Computed values

Formula & Symmetry & Case & Method & Remark & Result \\
\hline
monoclinic BaTi5O11 & P21/c & Mn-for-Ti substitution (Mn_Ti), site 4e at 0.49 0.17 0.07 & r2SCAN with HSE06 band edges & - & unpaired electrons (charge 0) 3; unpaired electrons (charge -1) 4 \\
La4Al2O9 & P21/c & Mg on La's site, site 4e at 0.47 0.58 0.19 & r2SCAN with HSE06 band edges & - & unpaired electrons (charge +2) 1; unpaired electrons (charge +1) 0.00; unpaired electrons (charge 0) 1; unpaired electrons (charge -1) 0.00 \\
orthorhombic Ca5Al2Sb6 & Pbam & vacancy on the Sb sublattice (V_Sb), site 4h at 0.02 0.4 0.5 & r2SCAN+rVV10 with HSE06 band edges & - & unpaired electrons (charge +1) 0.00; unpaired electrons (charge 0) 1; unpaired electrons (charge -1) 0.00 \\
AgCuS & Pnma & Co on Cu's site & r2SCAN with HSE06 band edges & - & unpaired electrons (charge +1) 3; unpaired electrons (charge 0) 2 \\
CaMgSe2 & R-3m & Mg vacancy & r2SCAN with HSE06 band edges & - & unpaired electrons (charge -1) 1; unpaired electrons (charge -2) 0.00 \\
tetragonal zircon BiVO4 & - & O self-interstitial (O_i) & r2SCAN with HSE06 band edges & - & unpaired electrons (charge +1) 1; unpaired electrons (charge 0) 0.00; unpaired electrons (charge -2) 0.00 \\
2H-MoS2 & P63/mmc & Mg interstitial (Mg_i) & r2SCAN+rVV10 with HSE06 band edges & further charges may be stable & unpaired electrons (charge +2) 0.00; unpaired electrons (charge +1) 1; unpaired electrons (charge 0) 0.00 \\
IrV3O9 & C2/c & Si on V's site, site 8f at 0.12 0.1 0.18 & r2SCAN with HSE06 band edges & further charges may be stable & unpaired electrons (charge 0) 1; unpaired electrons (charge -1) 0.00 \\